Ru2Ge (Pnma) by r²SCAN => conventional cell volume (Z = 4) 164.9 Å³
YScO3 (R3c) by r2SCANh => unit cell volume (hexagonal axes, Z = 6) 383.1 Å³
HfTa2C2 (Immm) by r2SCAN+SOC => unit cell volume 136.4 Å³, number of formula units Z 2
yttrium magnesium iron antimonide Y3Mg3FeSb2 (P-62m, #189) by GGA-PBE => conventional cell volume 214.6 Å³, number of formula units Z 1
Ti-Ni-Ag-Al compound Ti4Ni7AgAl4 (P-43m, #215) by r2SCAN+rVV10 => cell volume (Z = 1) 206.1 Å³
magnesium mercury telluride MgHg2Te3 (Cc, #9) by B3LYP => unit cell volume 882.0 Å³, number of atoms in the cell 24
ordered TaAs0.5P0.5 (Pc, #7) by GGA-PBE => unit cell volume (8 atoms) 133.8 Å³, volume per atom 16.73 Å³
Ge3O4 (Pbam, #55) by r2SCAN+rVV10 => unit cell volume 177.6 Å³, number of formula units Z 2